According to r2SCAN shifted to the HSE06 gap, Na3US4 [Cmmm] has a refractive index at long wavelengths of 2.20, an electronic permittivity of 4.83, a refractive index at 589 nm of 2.33, a birefringence at long wavelengths of 0.270, a birefringence at 589 nm of 0.336 and an onset of direct absorption at 1 per μm of 2.80 eV.
At the r2SCAN+rVV10 with HSE06 band edges level, K vacancy in K2Au2SnS4 [P-1] (site 2i at 0.03 0.26 0.08, in the growth that favours it most) (remark: further charges may be stable) shows a formation energy with Fermi level in mid gap of 0.55 eV.
At the r2SCAN+rVV10 level, a TmTl(100)/monoclinic Ga2O3(100) junction shows a shortest distance across of 2.01 Å and an interface dipole of -0.51 eV.
According to HSE06, P at the Si position complexed with a Si-site vacancy (P_Si–V_Si) in zinc-blende Si0.5Ge0.5 [F-43m] (chemically ordered alloy) (remark: P_Si–v_Si(-1) can rearrange into a lower defect; P_Si–v_Si can rearrange into a lower defect; P_Si(+1) can rearrange into a lower defect) has a binding energy (positive if they attract) (P_Si(+1) + v_Si(-2) → P_Si–v_Si(-1)) of 0.78 eV.
According to r2SCAN, Ti3Fe2Ga [P4/mmm] has a wavelength (dip in reflectance) of 420 nm and a reflectance (dip in reflectance) of 49 %.
At the r2SCAN level, ordered In0.0625Ga0.875Al0.0625 [Amm2] shows a field gradient Vzz (In) of 4.88 ×10²¹ V/m², a field gradient's asymmetry (In) of 0.28, a quadrupole coupling size (In) of 91.1 MHz, a highest NQR line (In) of 15.1 MHz, a field gradient Vzz (Al) of 0.55 ×10²¹ V/m² and a field gradient's asymmetry (Al) of 0.27.
At the HSE06 + spin-orbit coupling level, ordered ZnSn0.5Si0.5As2 [I-42m] shows a undoped Seebeck coefficient (a, 600 K) of -330 μV/K, a undoped Seebeck coefficient (a, 900 K) of -234 μV/K, a undoped Seebeck coefficient (c, 600 K) of -204 μV/K and a undoped Seebeck coefficient (c, 900 K) of -99 μV/K.
At the r2SCAN level, La2IrPdP2 [P-6m2] shows an interband ε2 (3 eV) of 15 and an interband ε2 (5 eV) of 8.2.
According to MACE-MPA-0 (machine-learned potential), Ni2Cu3Al5 [Cm] has a shear modulus (Hill average) of 67.73 GPa, a Young's modulus (Hill average) of 172.5 GPa, a Poisson's ratio (Hill average) of 0.274, a longitudinal speed of sound in a polycrystal of 6.327 km/s, a transverse speed of sound in a polycrystal of 3.531 km/s and an elastic Debye temperature of 491.1 K.
At the r2SCAN+U level, LaCo3Cr4O12 [Im-3] shows an energy above hull of 62 meV/atom and a density of 5.99 g/cm³.
At the WC level, CuCrTe2 [R-3m] (at 8 GPa) shows a net moment of 0.5 μB per atom.
According to r2SCAN, ordered LaIr2Sb1.5As0.5 [P-4m2] has a density of 11.7 g/cm³.
According to r2SCAN, Sc4Rh2Pd [R-3m] has a nearest neighbours (Sc–Rh) of 2.74 Å and a nearest neighbours (Sc–Pd) of 2.81 Å.
According to PBEsol+DMFT, Hf3VC2As2 [P3m1] has a largest lasting moment of a d shell in the paramagnet of 0.253 μB and a largest instantaneous moment of a d shell of 1.842 μB.
At the r2SCAN+rVV10 level, In5As3S3 [Cm] shows an energy of formation of -0.5 eV per atom.
According to r2SCAN+rVV10, K3SbBr6 [P21/c] has an electron mass (along b) of 1.1 m_e, an electron mass (at 3° from a) of 2.6 m_e and an electron mass (at 3° from the normal to the ab plane) of 5.2 m_e.